Formula & Space group & Case & Functional & Remark & Result \\
\hline
η-Ta$_2$N$_3$ & Pnma, no. 62 & CB electrons & r²SCAN + SOC & The undoped crystal's own electrons and holes change the coefficient by 10 μV/K or more up to 10²¹ per cm³ at 300 K, up to 10²¹ at 600 K and up to 10²¹ at 900 K, and the second set's often at heavier doping and lower temperature too. Those values, of which some even have their sign reversed, hang on the overlap, and on giving electrons and holes the same relaxation time. r2SCAN can close a real gap. HSE06 gives these bands no gap & absolute Seebeck coefficient S(T = 600 K) at doping level N = 1e+18 cm⁻³ 11 μV/K; absolute Seebeck coefficient S(T = 600 K) at doping level N = 1e+19 cm⁻³ 11 μV/K; absolute Seebeck coefficient S(T = 600 K) at doping level N = 1e+20 cm⁻³ 11 μV/K; absolute Seebeck coefficient S(T = 600 K) at doping level N = 1e+21 cm⁻³ 12 μV/K \\
chalcopyrite CdGeP2 & I-42d & - & full matrix elements in PBEsol, on HSE06's bands & - & μ$_h$ from full matrix elements 560 cm² V⁻¹ s⁻¹ \\
La$_2$O$_2$S(0001) (P-3m1)/GeF$_2$(101) (P2$_1$2$_1$2$_1$) stack & - & - & r²SCAN+rVV10 & - & interfacial work of separation 0.57 J m⁻²; minimum distance across the interface d$_{min}$ 1.86 Å; interface dipole potential -0.50 eV \\
Na$_2$IrCuH$_6$ & P-3m1, no. 164 & - & r²SCAN shifted to the HSE06 gap & - & theoretical absorption onset energy minus bandgap 0.36 eV; direct optical absorption onset E$_{onset}$ at 10 μm⁻¹ 3.51 eV; α$_{direct}$ at λ = 589 nm 0.00 per μm; maximum theoretical PV efficiency for a 0.5-micrometer-thick absorber (direct absorption only) 4.8 % \\
CaBi2GaO6 & R3 & - & r2SCAN meta-GGA & - & theoretical lowest direct bandgap 0.75 eV; theoretical fundamental gap including spin–orbit effects 0.33 eV \\
Cu$_2$Sb$_3$ & R-3c, no. 167 & - & SevenNet-0 (machine-learned potential) & - & wavenumber of the lowest-lying optical phonon at the Brillouin zone centre (negative if imaginary) -51.16 cm^-1 \\
MgPSeS2 & C2/m & at 300 K & r²SCAN+rVV10 & - & frequency at 50% cumulative lattice thermal conductivity for 100 nm grains 58 cm^-1; frequency at 90% cumulative lattice thermal conductivity for 100 nm grains 132 cm^-1 \\
HfZrTa$_2$Ge$_2$ & I4mm, no. 107 & uniaxial ε_[110] = +1%, ε$_⊥$ = 0 & MACE-MPA-0 (machine-learned potential) & - & wavenumber of the lowest-lying optical phonon at the Brillouin zone centre (negative if imaginary) 82.05 cm^-1 \\